First-principles data

| compound | symmetry | case | functional | work function [eV] |
|---|---|---|---|---|
| CaAl3 | R-3m | (01-12) surface | r²SCAN | 3.43 |
| Cu7Si | Fm-3m | (1 1 0) surface, terminated by CuSi (out of Cu3Si) over 4 Cu | r²SCAN | 4.81 |
| Mn4FeAl5 | P4/mmm | (1 0 5) surface | r²SCAN | 4.62 |
| Mg6Pd2Zn | P-3m1 | (11-20) surface, 4.6-Å-thick slab | HISS | 3.53 |